DFT results

Hf2Ta2Rh in I4/mmm by r²SCAN => field gradient Vzz (Hf) -2.09 ×10²¹ V/m², field gradient's asymmetry (Hf) 0.00, quadrupole coupling size (Hf) 170 MHz, highest NQR line (Hf) 36.5 MHz, field gradient Vzz (Ta) 20.4 ×10²¹ V/m², field gradient's asymmetry (Ta) 0.00
Ti2W3Si4 in P21/c by r²SCAN => field gradient Vzz (Ti) 1.14 ×10²¹ V/m², field gradient's asymmetry (Ti) 0.30, quadrupole coupling size (Ti) 6.81 MHz, highest NQR line (Ti) 1.45 MHz
Cs6I3Br2F in C2/m by r²SCAN+rVV10 => field gradient Vzz (Br) -2.14 ×10²¹ V/m², field gradient's asymmetry (Br) 0.06, quadrupole coupling size (Br) 16.0 MHz, highest NQR line (Br) 8.00 MHz, field gradient Vzz (F) 0.39 ×10²¹ V/m², field gradient's asymmetry (F) 0.21
La2MgNi4Sn3 in P-4m2 by r²SCAN => field gradient Vzz (La) 3.84 ×10²¹ V/m², field gradient's asymmetry (La) 0.92, quadrupole coupling size (La) 19.1 MHz, highest NQR line (La) 3.73 MHz, field gradient Vzz (Mg) 1.14 ×10²¹ V/m², field gradient's asymmetry (Mg) 0.00
Tl4TeBr2 in I-42d by r²SCAN+rVV10 => field gradient Vzz (Tl) -11.8 ×10²¹ V/m², field gradient's asymmetry (Tl) 0.61, field gradient Vzz (Te) -2.09 ×10²¹ V/m², field gradient's asymmetry (Te) 0.00, field gradient Vzz (Br) 1.59 ×10²¹ V/m², field gradient's asymmetry (Br) 0.40
CaY4Se5 in R-3m by r²SCAN => field gradient Vzz (Ca) -0.10 ×10²¹ V/m², field gradient's asymmetry (Ca) 0.00, quadrupole coupling size (Ca) 0.102 MHz, highest NQR line (Ca) 0.022 MHz
C9H20Br5N in I-4 by r²SCAN+rVV10 => field gradient Vzz (N) -0.049 ×10²¹ V/m², field gradient's asymmetry (N) 0.00, quadrupole coupling size (N) 0.024 MHz, highest NQR line (N) 0.018 MHz
MgPd14Al in P4/mmm by r²SCAN => field gradient Vzz (Mg) -0.13 ×10²¹ V/m², field gradient's asymmetry (Mg) 0.00, quadrupole coupling size (Mg) 0.604 MHz, highest NQR line (Mg) 0.181 MHz, field gradient Vzz (Al) -0.37 ×10²¹ V/m², field gradient's asymmetry (Al) 0.00
Dy2CdTe4 in Fd-3m by r²SCAN+rVV10 => field gradient Vzz (Cd) 0.00 ×10²¹ V/m², field gradient Vzz (Te) 19.1 ×10²¹ V/m², field gradient's asymmetry (Te) 0.00
MnPdCl6 in P-31m by r²SCAN+U+rVV10 => field gradient Vzz (Mn) -1.38 ×10²¹ V/m², field gradient's asymmetry (Mn) 0.00, quadrupole coupling size (Mn) 11.0 MHz, highest NQR line (Mn) 3.31 MHz, field gradient Vzz (Cl) 25.9 ×10²¹ V/m², field gradient's asymmetry (Cl) 0.42
In3ZrCl7 in Cm by r²SCAN+rVV10 => field gradient Vzz (Zr) -1.35 ×10²¹ V/m², field gradient's asymmetry (Zr) 0.82, quadrupole coupling size (Zr) 5.76 MHz, highest NQR line (Zr) 1.57 MHz
Ni3Pt2Cu2 in C2/m by r²SCAN => field gradient Vzz (Cu) 1.56 ×10²¹ V/m², field gradient's asymmetry (Cu) 0.48, quadrupole coupling size (Cu) 8.27 MHz, highest NQR line (Cu) 4.29 MHz